{"formula": "intermetallic Mg5RhAg", "sg": "No. 123", "xc": "LDA", "unit-cell volume (Z = 1) [Å³]": 130.4}
{"formula": "LaSeS", "sg": "No. 14", "xc": "r2SCAN", "cell volume V (12 atoms) [Å³]": 295.6, "volume per atom [Å³]": 24.63}
{"formula": "magnesium tin oxide (MgSnO2)", "sg": "No. 99", "xc": "PBE+D3(BJ)", "cell volume (Z = 1) [Å³]": 68.30}
{"formula": "intermetallic LuCu4Be", "sg": "No. 160", "xc": "r2SCAN", "unit cell volume (hexagonal axes, Z = 3) [Å³]": 235.4, "volume per atom [Å³]": 13.08}
{"formula": "intermetallic NiCu2Sn", "sg": "No. 59", "xc": "PBE", "volume of the conventional unit cell [Å³]": 112.4, "number of atoms in the cell": 8}
{"formula": "titanium triselenide (TiSe3)", "sg": "No. 63", "xc": "LDA", "cell volume V [Å³]": 326.1, "number of formula units Z": 4, "volume per atom [Å³]": 20.38}
{"formula": "ScBiS2", "sg": "C2/c", "xc": "SevenNet-0 (machine-learned potential)", "cell volume [Å³]": 387.6, "number of formula units Z": 4}
{"formula": "Al2PAs", "sg": "No. 160", "xc": "GFN1-xTB (tight binding)", "cell volume V (hexagonal axes) [Å³]": 257.3, "number of formula units Z": 3, "volume per atom [Å³]": 21.44}
{"formula": "tantalum tungsten vanadium germanide (TaWV2Ge2)", "sg": "No. 99", "xc": "mBEEF", "unit cell volume (6 atoms) [Å³]": 86.81, "volume per atom [Å³]": 14.47}
{"formula": "Bi2OS2", "sg": "No. 129", "xc": "SevenNet-l3i5+D3(BJ) (machine-learned potential)", "unit cell volume [Å³]": 216.8, "number of formula units Z": 2, "volume per atom [Å³]": 21.68}
{"formula": "beryllium iron ruthenium silicide (Be4Fe3RuSi4)", "sg": "No. 44", "xc": "SevenNet-0 (machine-learned potential)", "volume of the conventional unit cell (24 atoms) [Å³]": 246.8}
{"formula": "ordered Si0.5Sn0.5", "sg": "No. 164", "xc": "GFN1-xTB (tight binding)", "cell volume (4 atoms) [Å³]": 105.5, "volume per atom [Å³]": 26.37}
{"formula": "intermetallic Ti4TlIn3Sn4", "sg": "No. 8", "xc": "PET-OMat-S (machine-learned potential)", "unit cell volume [Å³]": 513.8, "number of formula units Z": 2}
{"formula": "intermetallic YPd3Ag2", "sg": "No. 65", "xc": "r2SCAN", "unit cell volume (12 atoms) [Å³]": 207.6}
{"formula": "Mg2SiGeO6", "sg": "No. 8", "xc": "rigid-ion Morse (force field)", "unit-cell volume [Å³]": 197.9, "number of atoms in the cell": 20}
{"formula": "intermetallic Sc3Cu2Al", "sg": "No. 123", "xc": "r²SCAN+SOC", "unit cell volume [Å³]": 106.6, "number of formula units Z": 1, "volume per atom [Å³]": 17.77}
{"formula": "nickel (Ni)", "xc": "SevenNet-0 (machine-learned potential)", "unit cell volume [Å³]": 43.04, "number of atoms in the cell": 4, "volume per atom [Å³]": 10.76}
{"formula": "intermetallic V3Cu", "sg": "No. 65", "xc": "PBEsol", "cell volume V (8 atoms) [Å³]": 100.0, "volume per atom [Å³]": 12.51}
{"formula": "yttrium scandium aluminum nitride (YScAlN3)", "sg": "No. 8", "xc": "PBEsol", "unit cell volume (24 atoms) [Å³]": 275.8}
{"formula": "C14 Mn2Nb", "xc": "PBE", "conventional cell volume (Z = 4) [Å³]": 158.0}
{"formula": "Ga2Y2ICl7", "sg": "No. 1", "xc": "r²SCAN+rVV10", "unit-cell volume [Å³]": 378.8, "number of atoms in the cell": 12}
{"formula": "intermetallic Mg2AgAu3Zn10", "sg": "No. 8", "xc": "PBEsol", "unit cell volume (32 atoms) [Å³]": 501.9}
{"formula": "Zr4Y2C3N3", "sg": "No. 164", "xc": "r2SCAN", "volume of the conventional unit cell (Z = 1) [Å³]": 160.4}
{"formula": "calcium nickel oxide (Ca2NiO4)", "sg": "No. 139", "xc": "r2SCAN", "volume of the conventional unit cell (Z = 2) [Å³]": 157.8}